DFT results

RbBe2PH2 [Cmcm]
functional: r2SCAN meta-GGA
vibrational free energy at 50 K: 110 meV per atom
vibrational free energy at 100 K: 108 meV per atom
vibrational free energy at 200 K: 98 meV per atom
vibrational free energy at 298 K: 83 meV per atom
vibrational free energy at 600 K: 8 meV per atom
vibrational free energy at 1000 K: -140 meV per atom

alpha-LiGaO2 [R-3m]
functional: r2SCAN meta-GGA
vibrational free energy at 50 K: 69 meV per atom
vibrational free energy at 100 K: 68 meV per atom
vibrational free energy at 200 K: 62 meV per atom
vibrational free energy at 298 K: 49 meV per atom
vibrational free energy at 600 K: -27 meV per atom
vibrational free energy at 1000 K: -183 meV per atom

cubic Ba$_6$HfO$_8$ [Fm$\bar{3}$m, #225]
functional: r2SCAN meta-GGA
vibrational free energy at 50 K: 38 meV per atom
vibrational free energy at 100 K: 34 meV per atom
vibrational free energy at 200 K: 16 meV per atom
vibrational free energy at 298 K: -12 meV per atom
vibrational free energy at 600 K: -139 meV per atom
vibrational free energy at 1000 K: -367 meV per atom

Cr4OF11 [C2]
functional: r²SCAN+U
vibrational free energy at 50 K: 63 meV per atom
vibrational free energy at 100 K: 62 meV per atom
vibrational free energy at 200 K: 54 meV per atom
vibrational free energy at 298 K: 38 meV per atom
vibrational free energy at 600 K: -47 meV per atom
vibrational free energy at 1000 K: -216 meV per atom